rSCAN predicts that Zr3Ti3GaBi2 in P-62m has a unit cell volume of 186.5 Å³ and a number of atoms in the cell of 9.
r2SCAN predicts that SrZnIn3 in I4mm has a unit cell volume (Z = 2) of 259.1 Å³.
r2SCAN gives Hf4H7 in P-43m a unit cell volume (Z = 1) of 103.0 Å³.
r2SCAN predicts that Li2SrCaN2 in P-4m2 has a unit cell volume of 99.48 Å³, a number of formula units Z of 1 and a volume per atom of 16.58 Å³.
HSE03 gives Zr8Ru3Pd in P4/mmm a unit cell volume (Z = 1) of 230.5 Å³.
r2SCAN predicts that BaNb2V2O11 in R-3m has a unit cell volume (hexagonal axes) of 755.5 Å³ and a number of formula units Z of 3.
PBEsol gives Fe3RuPt8 in C2/m (remark: not the ground state) a unit cell volume (24 atoms) of 338.4 Å³.
PBEsol gives TaVN in P3m1 a unit cell volume (3 atoms) of 35.43 Å³ and a volume per atom of 11.81 Å³.
r2SCAN gives Rh4ZnGe2 in P4/mmm a unit cell volume (7 atoms) of 100.1 Å³ and a volume per atom of 14.30 Å³.
r2SCAN predicts that MoRhP in Pnma has a unit cell volume (Z = 4) of 162.6 Å³.
r2SCAN gives Mg3Ir in P6_3/mmc a unit cell volume of 147.2 Å³ and a number of atoms in the cell of 8.
r2SCAN+rVV10 predicts that Na2SbAsO6 in R3 has a unit cell volume (hexagonal axes) of 354.3 Å³ and a number of formula units Z of 3.
PBEsol gives LaNiCuSi2 in P4/nmm a unit cell volume (Z = 2) of 161.1 Å³.
r2SCAN gives Sc4HfNi5 in P4/mmm a unit cell volume (Z = 1) of 157.2 Å³.
PBEsol predicts that Ti4IrZn3 in Pmmm has a unit cell volume of 117.7 Å³ and a number of atoms in the cell of 8.
PBEsol predicts that MgGa2S4 in P-42m has a unit cell volume (7 atoms) of 150.8 Å³.
r2SCAN predicts that Sc2Ni4Pt4ZnAu in Pmm2 has a unit cell volume (Z = 1) of 177.3 Å³.
HSE06 gives GaSiO3 in P-31m a unit cell volume of 114.9 Å³, a number of formula units Z of 2 and a volume per atom of 11.49 Å³.
PBEsol gives CuAlSn in F-43m a unit cell volume (12 atoms) of 220.7 Å³.
r2SCAN gives TiPt6Sb in P4/mmm a unit cell volume (8 atoms) of 127.0 Å³.
r2SCAN gives BaTaO3 in Pm-3m a unit cell volume (5 atoms) of 68.52 Å³.
SevenNet-0 (machine-learned potential) gives Fe2AgS4 in Fd-3m (remark: not the ground state) a unit cell volume (56 atoms) of 966.5 Å³.
PBEsol predicts that PbCuOS in Pmmm has a unit cell volume of 69.87 Å³, a number of atoms in the cell of 4 and a volume per atom of 17.47 Å³.
WC gives PbTi2GeO6 in P4mm a unit cell volume (Z = 1) of 128.9 Å³.
PBEsol predicts that Co4Pd2Ni in R3m has a unit cell volume (hexagonal axes) of 248.0 Å³ and a number of formula units Z of 3.
PET-OMat-S (machine-learned potential) gives MgIrNiIn in F-43m a unit cell volume of 249.7 Å³, a number of atoms in the cell of 16 and a volume per atom of 15.61 Å³.
optPBE-vdW gives Y4Te3Se5 in Fmm2 a unit cell volume of 1242 Å³, a number of formula units Z of 4 and a volume per atom of 25.88 Å³.
r2SCAN+D3(BJ)+SOC predicts that W5Ag in Cmmm has a unit cell volume (12 atoms) of 192.0 Å³.
SOGGA predicts that EuMn2Sb2 in P-3m1 (remark: not the ground state) has a unit cell volume (Z = 1) of 113.7 Å³.
r2SCAN predicts that YZrAs2 in Fd-3m has a unit cell volume (64 atoms) of 1423 Å³ and a volume per atom of 22.23 Å³.
PET-MAD-S 1.6 (machine-learned potential) predicts that Pb2SnTiO6 in I4/m has a unit cell volume of 256.6 Å³, a number of atoms in the cell of 20 and a volume per atom of 12.83 Å³.
PET-OMAD-S (machine-learned potential) predicts that Ti6BGa2 in P-62m has a unit cell volume of 133.9 Å³ and a number of atoms in the cell of 9.